Simulation summary

Formula & Space group & System & Theory & Result \\
\hline
Bi$_{2}$Hg$_{3}$S$_{2}$Cl$_{8}$ & C2/m & mobile electrons & r²SCAN with spin–orbit coupling & largest ratio of power factor to scattering time at room temperature 7.2 ×10¹⁰ W/(m K² s); largest ratio of power factor to scattering time at 600 K 9.3 ×10¹⁰ W/(m K² s); largest ratio of power factor to scattering time at 900 K 8.9 ×10¹⁰ W/(m K² s) \\
Fe$_{7}$Ga intermetallic & Fm$\bar{3}$m & - & HSE & volume per atom 12.8 Å3/atom \\
C14H17BF2N4 & P-1 & - & r²SCAN+rVV10 & electron effective mass m* 6.30 m_e \\
V$_{5}$MoRu$_{4}$ intermetallic & P4/mmm & - & MACE-MPA-0 (machine-learned potential) & bulk modulus 237 GPa \\
Rb$_{2}$USb$_{2}$Se$_{6}$ & C2/m & - & r²SCAN+rVV10 & formation energy -1.00 eV per atom \\
TlBaPS4 & P21/m & - & r²SCAN+rVV10 & C44 11.9 GPa; C55 14.5 GPa; C66 8.3 GPa; C15 -8.9 GPa; C25 0.4 GPa; C35 -0.3 GPa \\
Sc2FeRh & P4/mmm & - & r²SCAN & average interband dielectric loss factor ε″ over the 800–2500 nm band 33 \\
P63/mmc La(0001) on I41md TaAs(001), fit 3 & - & - & r²SCAN+rVV10 & shortest distance across the interface 3.22 Å; contact potential difference Φ(La) − Φ(TaAs) -0.901 eV \\
Ni$_{2}$PaRuO$_{8}$ (nickel protactinium ruthenium oxide) & Cmmm & - & r²SCAN+U & total DOS at the Fermi energy calculated with SOC 0.22 per eV per atom \\
BaSnO$_{3}$(100) covered by PbBrF(001) & - & - & r²SCAN+rVV10 & work of separation (WoS) 0.468 J/m²; shortest distance across the interface 2.94 Å; interface dipole -0.947 eV \\
Zn2Sn3O8 & C2/m & temperature: 300 & HSE & lattice part of the thermal conductivity parallel to c at room temperature (Boltzmann transport theory, HSE06 hybrid DFT) 24.34 W m-1 K-1 \\
Ti$_{2}$NbAl$_{5}$ intermetallic & Pmm2 & - & r²SCAN & lattice parameter a 3.901 Å; b-axis length 4.017 Å; lattice constant c 8.135 Å; crystal density 4.214 g/cm^3; average nearest-neighbor distance 2.749 Å \\
Pt2NiAgCo8 & P2/m & +2% uniaxial strain along [010] & PBEsol+DMFT & maximum long-time d-shell magnetic moment in the paramagnetic phase 1.158 μ_B; largest instantaneous d-shell magnetic moment 1.728 μ_B; mass enhancement factor 2.846 \\
Mg$_{2}$Ag$_{7}$Sn$_{2}$Sb (magnesium silver tin antimonide) & Cmmm & - & r²SCAN & number of 5s electrons per antimony atom in filled states 1.8; Sb 5s-band center vs. E$_{F}$ (occupied states) -9.46 eV; number of 5p electrons per antimony atom in filled states 3.9; Sb 5p-band center vs. E$_{F}$ (occupied states) -3.44 eV \\
ScO$_{2}$ (scandium oxide) & C2/m & carbon replacing oxygen (C$_{O}$), Wyckoff 4i, x = 0.4, y = 0, z = 0.55, at equilibrium with the decomposition phases & r²SCAN with HSE06 band edges & formation energy at the VBM for charge state +2 3.54 eV; formation energy at the VBM for charge state +1 4.50 eV \\
BaPtGeO$_{6}$ & P312 & at T = 600 K & r²SCAN & frequency at which the normalised accumulated lattice thermal conductivity reaches 50% 57 cm^-1; frequency at which the normalised accumulated lattice thermal conductivity reaches 90% 156 cm^-1 \\